Calculations on RuTl2Br2Cl4 [C2/m] with r²SCAN+rVV10 shifted to the HSE06 gap yield a calculated onset above band gap of 0.28 eV, an onset of direct absorption at 10 per μm of 2.32 eV, a direct absorption at 589 nm of 3.7 per μm and an efficiency of an ideal solar cell 0.5 μm thick by direct absorption of 19.9 %.
Calculations on CsPdS2O8 [P-1] with r²SCAN shifted to the HSE06 gap yield a calculated onset above band gap of 0.03 eV and an onset of direct absorption at 10 per μm of 1.28 eV.
Calculations on InPb2LiO6 [R3] with r²SCAN shifted to the HSE06 gap yield a calculated onset above band gap of 0.27 eV, an onset of direct absorption at 10 per μm of 2.55 eV, a direct absorption at 589 nm of 2.5 per μm and an efficiency of an ideal solar cell 0.5 μm thick by direct absorption of 21.1 %.
With r²SCAN+rVV10 shifted to the HSE06 gap, we obtain for Sr3EuN2I2 [P3m1] a calculated onset above band gap of 0.06 eV, an onset of direct absorption at 10 per μm of 1.65 eV, a direct absorption at 589 nm of 9.4 per μm and an efficiency of an ideal solar cell 0.5 μm thick by direct absorption of 28.6 %.
Calculations on Sn3Te2Cl2 [C2/m] with r²SCAN+rVV10 shifted to the HSE06 gap yield a calculated onset above band gap of 0.75 eV, an onset of direct absorption at 10 per μm of 1.49 eV and an efficiency of an ideal solar cell 0.5 μm thick by direct absorption of 5.2 %.
With r²SCAN+U shifted to the HSE06 gap, we obtain for CrVO4 (chromium(III) vanadate) [Imma] a calculated onset above band gap of 0.47 eV, an onset of direct absorption at 10 per μm of 2.93 eV, a direct absorption at 589 nm of 0.00 per μm and an efficiency of an ideal solar cell 0.5 μm thick by direct absorption of 8.6 %.
With r²SCAN+rVV10 shifted to the HSE06 gap, we obtain for Ca2Sn2Se5 [Cmc21] a calculated onset above band gap of 0.56 eV, an onset of direct absorption at 10 per μm of 2.49 eV, a direct absorption at 589 nm of 7.5 per μm and an efficiency of an ideal solar cell 0.5 μm thick by direct absorption of 7.9 %.
With r²SCAN+U shifted to the HSE06 gap, we obtain for Mo3Ca2O8 [P63mc] a calculated onset above band gap of 0.03 eV, an onset of direct absorption at 10 per μm of 3.94 eV, a direct absorption at 589 nm of 0.17 per μm and an efficiency of an ideal solar cell 0.5 μm thick by direct absorption of 18.8 %.
Calculations on WS2 [P-6m2] with r²SCAN+rVV10 shifted to the HSE06 gap yield a calculated onset above band gap of 0.58 eV, an onset of direct absorption at 10 per μm of 2.39 eV, a direct absorption at 589 nm of 0.00 per μm and an efficiency of an ideal solar cell 0.5 μm thick by direct absorption of 11.8 %.
With r²SCAN shifted to the HSE06 gap, we obtain for Ac2MgMnS5 [Cmc21] a calculated onset above band gap of 0.97 eV, an onset of direct absorption at 10 per μm of 3.80 eV, a direct absorption at 589 nm of 0.00 per μm and an efficiency of an ideal solar cell 0.5 μm thick by direct absorption of 4.4 %.
With r²SCAN shifted to the HSE06 gap, we obtain for FrRb(O2)2 [C2/m] a calculated onset above band gap of 0.29 eV, an onset of direct absorption at 10 per μm of 2.49 eV, a direct absorption at 589 nm of 0.00 per μm and an efficiency of an ideal solar cell 0.5 μm thick by direct absorption of 10.9 %.
With r²SCAN+rVV10 shifted to the HSE06 gap, we obtain for Rb4ScSbCl12 [P4/mmm] a calculated onset above band gap of 0.27 eV, an onset of direct absorption at 10 per μm of 2.86 eV, a direct absorption at 589 nm of 0.00 per μm and an efficiency of an ideal solar cell 0.5 μm thick by direct absorption of 10.9 %.
Calculations on DySm2Tl3S6 [C2/m] with r²SCAN+rVV10 shifted to the HSE06 gap (remark: 4f levels left out) yield a calculated onset above band gap of 0.85 eV, an onset of direct absorption at 10 per μm of 3.71 eV, a direct absorption at 589 nm of 0.00 per μm and an efficiency of an ideal solar cell 0.5 μm thick by direct absorption of 2.7 %.
Calculations on CaSe2 [I4/mcm] with r²SCAN shifted to the HSE06 gap yield a calculated onset above band gap of 1.32 eV, an onset of direct absorption at 10 per μm of 2.88 eV, a direct absorption at 589 nm of 0.00 per μm and an efficiency of an ideal solar cell 0.5 μm thick by direct absorption of 4.5 %.
Calculations on Mg3LaAs3 [P63/mmc] with r²SCAN+rVV10 shifted to the HSE06 gap yield a calculated onset above band gap of 0.70 eV, an onset of direct absorption at 10 per μm of 2.27 eV, a direct absorption at 589 nm of 4.8 per μm and an efficiency of an ideal solar cell 0.5 μm thick by direct absorption of 14.2 %.
Calculations on defect chalcopyrite Al2HgSe4 with r²SCAN shifted to the HSE06 gap yield a calculated onset above band gap of 0.04 eV, an onset of direct absorption at 10 per μm of 3.16 eV, a direct absorption at 589 nm of 0.00 per μm and an efficiency of an ideal solar cell 0.5 μm thick by direct absorption of 13.1 %.
With r²SCAN shifted to the HSE06 gap, we obtain for CuY4LiO8 [Cmmm] a calculated onset above band gap of 0.75 eV, an onset of direct absorption at 10 per μm of 3.33 eV, a direct absorption at 589 nm of 0.00 per μm and an efficiency of an ideal solar cell 0.5 μm thick by direct absorption of 4.5 %.
Calculations on SnCdAg2Se2S2 [Fmm2] with r²SCAN+rVV10 shifted to the HSE06 gap yield a calculated onset above band gap of 0.07 eV, an onset of direct absorption at 10 per μm of 2.21 eV, a direct absorption at 589 nm of 8.8 per μm and an efficiency of an ideal solar cell 0.5 μm thick by direct absorption of 27.9 %.
Calculations on FeCs2Se2 [Ibam] with r²SCAN+rVV10 shifted to the HSE06 gap yield a calculated onset above band gap of 0.10 eV, an onset of direct absorption at 10 per μm of 2.75 eV, a direct absorption at 589 nm of 0.00 per μm and an efficiency of an ideal solar cell 0.5 μm thick by direct absorption of 7.9 %.
With r²SCAN+rVV10 shifted to the HSE06 gap, we obtain for CrZnCsSe3 [P21/m] a calculated onset above band gap of 0.30 eV, an onset of direct absorption at 10 per μm of 2.32 eV, a direct absorption at 589 nm of 2.6 per μm and an efficiency of an ideal solar cell 0.5 μm thick by direct absorption of 20.9 %.
Calculations on LaPuCd2As2O2 [P4mm] with r²SCAN shifted to the HSE06 gap yield a calculated onset above band gap of 0.33 eV, an onset of direct absorption at 10 per μm of 2.63 eV, a direct absorption at 589 nm of 0.67 per μm and an efficiency of an ideal solar cell 0.5 μm thick by direct absorption of 21.8 %.
Calculations on CoNaS2 [P-3m1] with r²SCAN shifted to the HSE06 gap yield a calculated onset above band gap of 0.57 eV, an onset of direct absorption at 10 per μm of 2.70 eV, a direct absorption at 589 nm of 0.00 per μm and an efficiency of an ideal solar cell 0.5 μm thick by direct absorption of 7.8 %.
With r²SCAN shifted to the HSE06 gap, we obtain for V4CrS8 [P63/mmc] a calculated onset above band gap of 0.01 eV, an onset of direct absorption at 10 per μm of 1.06 eV, a direct absorption at 589 nm of 36 per μm and an efficiency of an ideal solar cell 0.5 μm thick by direct absorption of 30.8 %.
Calculations on CrAl2O5 [C2/c] with r²SCAN+U shifted to the HSE06 gap yield a calculated onset above band gap of 0.10 eV, an onset of direct absorption at 10 per μm of 2.40 eV, a direct absorption at 589 nm of 0.00 per μm and an efficiency of an ideal solar cell 0.5 μm thick by direct absorption of 17.0 %.